First-principles data

## alpha-quartz germanium dioxide, Al atom occupying a Ge lattice site neighboring an Al atom occupying a Ge lattice site
HSE06 results
remark: the host may rearrange around Al_Ge–Al_Ge(+1); a lower state of Al_Ge–Al_Ge(+1) may be missing
binding energy of the complex (positive if bound) for Fermi level at the host's own trapped hole's level: 1.11 eV

## anatase (titanium dioxide), O vacancy defect neighboring a Nb atom occupying a Ti lattice site
r2SCAN results
binding energy of the complex (positive if bound) for (Nb$_{\mathrm{Ti}}$-v$_{\mathrm{O}}$)$^{•••}$ formed from Nb$_{\mathrm{Ti}}^{•}$ + v$_{\mathrm{O}}^{••}$: -0.39 eV

## cassiterite (tin dioxide), Ta atom occupying a Sn lattice site neighboring a F atom occupying an O lattice site
r2SCAN results
binding energy of the complex (positive if bound) for (F$_{\mathrm{O}}$-Ta$_{\mathrm{Sn}}$)$^{••}$ formed from F$_{\mathrm{O}}^{•}$ + Ta$_{\mathrm{Sn}}^{•}$: -0.36 eV

## diamond cubic silicon (Fd$\bar{3}$m), H interstitial neighboring a substitutional Te dopant
r2SCAN results
binding energy of the complex (positive if bound) for (Te$_{\mathrm{Si}}$-H$_{\mathrm{i}}$)$^{•}$ formed from Te$_{\mathrm{Si}}^{••}$ + H$_{\mathrm{i}}$′: 1.91 eV

## β-silicon nitride, O interstitial neighboring a Ge atom occupying a Si lattice site
HSE06 results
binding energy of the complex (positive if bound) for Fermi level at the valence band maximum: -0.07 eV
binding energy of the complex (positive if bound) for neutral defects: 0.01 eV

## monoclinic HfO2 (P21/c), Si on Hf's site next to Ti on Hf's site
PBE0 results
remark: Si_Hf–Ti_Hf(-4) may not be converged; some electrons of Si_Hf(-2) may be the host's own
binding energy of the complex (positive if bound) for (Si$_{\mathrm{Hf}}$-Ti$_{\mathrm{Hf}}$)′′′′ formed from Si$_{\mathrm{Hf}}$′′ + Ti$_{\mathrm{Hf}}$′′: -0.36 eV

## hexagonal lanthanum oxide (P$\bar{3}$m1), oxygen–lanthanum divacancy
r2SCAN results
remark: the host may rearrange around v_La–v_O(+2); a lower state of v_La–v_O(+2) may be missing; the host may rearrange around v_La(0)
binding energy of the complex (positive if bound) for (v$_{\mathrm{La}}$-v$_{\mathrm{O}}$)$^{••}$ formed from v$_{\mathrm{La}}^{×}$ + v$_{\mathrm{O}}^{••}$: 0.97 eV

## wurtzite zinc oxide (P6$_{3}$mc), O vacancy defect neighboring a Na atom occupying a Zn lattice site
HSE06 results
remark: a level of Na_Zn may be missing
binding energy of the complex (positive if bound) for Fermi level at the valence band maximum: 1.31 eV
binding energy of the complex (positive if bound) for Fermi level in the middle of the gap: 1.31 eV
binding energy of the complex (positive if bound) for Fermi level at the conduction band minimum: 0.24 eV
binding energy of the complex (positive if bound) for neutral defects: 2.21 eV

## zircon-type hafnium silicate, Si-on-Hf antisite defect neighboring a N atom occupying an O lattice site
HSE06 results
remark: N_O–Si_Hf(+4) may not be converged
binding energy of the complex (positive if bound) for (N$_{\mathrm{O}}$-Si$_{\mathrm{Hf}}$)$^{••••}$ formed from N$_{\mathrm{O}}^{••••}$ + Si$_{\mathrm{Hf}}^{×}$: 3.58 eV

## quartz (silica) (P3$_{2}$21), Na interstitial neighboring a Hf atom occupying a Si lattice site
r2SCAN results
binding energy of the complex (positive if bound) for (Hf$_{\mathrm{Si}}$-Na$_{\mathrm{i}}$)$^{•}$ formed from Hf$_{\mathrm{Si}}^{×}$ + Na$_{\mathrm{i}}^{•}$: 0.21 eV

## 3C-silicon carbide (F$\bar{4}$3m), Si vacancy defect neighboring an O atom occupying a C lattice site
HSE06 results
remark: v_Si can rearrange into a lower defect
binding energy of the complex (positive if bound) for (O$_{\mathrm{C}}$-v$_{\mathrm{Si}}$)$^{•}$ formed from O$_{\mathrm{C}}^{••}$ + v$_{\mathrm{Si}}$′: 3.54 eV
binding energy of the complex (positive if bound) for (O$_{\mathrm{C}}$-v$_{\mathrm{Si}}$)$^{×}$ formed from O$_{\mathrm{C}}^{•}$ + v$_{\mathrm{Si}}$′: 4.27 eV
binding energy of the complex (positive if bound) for (O$_{\mathrm{C}}$-v$_{\mathrm{Si}}$)′ formed from O$_{\mathrm{C}}^{×}$ + v$_{\mathrm{Si}}$′: 4.31 eV

## zinc-blende GaAs (F-43m), Ga on As's site next to interstitial Li
HSE06 results
binding energy of the complex (positive if bound) for (Ga$_{\mathrm{As}}$-Li$_{\mathrm{i}}$)$^{•}$ formed from Ga$_{\mathrm{As}}^{×}$ + Li$_{\mathrm{i}}^{•}$: 0.26 eV
binding energy of the complex (positive if bound) for (Ga$_{\mathrm{As}}$-Li$_{\mathrm{i}}$)$^{×}$ formed from Ga$_{\mathrm{As}}$′ + Li$_{\mathrm{i}}^{•}$: 0.55 eV
binding energy of the complex (positive if bound) for (Ga$_{\mathrm{As}}$-Li$_{\mathrm{i}}$)′ formed from Ga$_{\mathrm{As}}$′′ + Li$_{\mathrm{i}}^{•}$: 0.88 eV